First-principles data

| crystal | symmetry | theory | result |
|---|---|---|---|
| Ba4NpSe6 | R-3c | r2SCAN+rVV10 | magnetisation 0.097 T |
| SrCaY4O8 | F-43m | MACE-MPA-0 (machine-learned potential) | formation energy -3.49 eV per atom |
| Li3LaPu2S6 | C2/m | r²SCAN | formation energy -1.97 eV per atom |
| Fm-3m TaN(100) on I4/mcm Fe2B(001) | - | r2SCAN+rVV10 | work of separation 3.86 J/m²; shortest distance across 1.51 Å; contact potential -2.64 eV |